DFT results

Ta2Nb3VC3 in P3m1
functional: DFT-PBEsol
remark: without LO-TO splitting
maximum zone-center phonon frequency (no LO-TO splitting): 658 cm-1

Sr2AgZn in P4/mmm
functional: DFT-PBEsol
remark: without LO-TO splitting
maximum zone-center phonon frequency (no LO-TO splitting): 124 cm-1

Zr4Ti4Ag3Au in I4mm
functional: SevenNet-l3i5 (machine-learned potential)
remark: without LO-TO splitting
maximum zone-center phonon frequency (no LO-TO splitting): 220 cm-1

Pb3CGe2 in I-4m2
functional: DFT-PBEsol
remark: without LO-TO splitting
maximum zone-center phonon frequency (no LO-TO splitting): 394 cm-1

MgAl2Ti3O10 in Cm
functional: DFT (r2SCAN)
remark: without LO-TO splitting
maximum zone-center phonon frequency (no LO-TO splitting): 844 cm-1

Y6C2PS3 in C2/m
functional: DFT-PBEsol
remark: without LO-TO splitting
maximum zone-center phonon frequency (no LO-TO splitting): 435 cm-1

BaCu2Si2O7 in Pnma
functional: DFT (r2SCAN)
remark: without LO-TO splitting
maximum zone-center phonon frequency (no LO-TO splitting): 1017 cm-1

Ni2Al in Cmc21, at 10 GPa
functional: MACE-MPA-0 (machine-learned potential)
remark: without LO-TO splitting
maximum zone-center phonon frequency (no LO-TO splitting): 387 cm-1

CaSi(PO4)2 in C2/m
functional: DFT (r2SCAN)
remark: has imaginary modes; without LO-TO splitting
maximum zone-center phonon frequency (no LO-TO splitting): 1236 cm-1

Cu2Al2S3Te in C2, +2.25% biaxial strain in (100), no Poisson relaxation
functional: DFT (r2SCAN)
remark: without LO-TO splitting
maximum zone-center phonon frequency (no LO-TO splitting): 399 cm-1

ZrTi3N2S2 in P3m1
functional: SevenNet-0 (machine-learned potential)
remark: without LO-TO splitting
maximum zone-center phonon frequency (no LO-TO splitting): 521 cm-1

SrHOBr in P63mc, on the lattice of SrHOCl
functional: DFT (r2SCAN)
remark: without LO-TO splitting
maximum zone-center phonon frequency (no LO-TO splitting): 3771 cm-1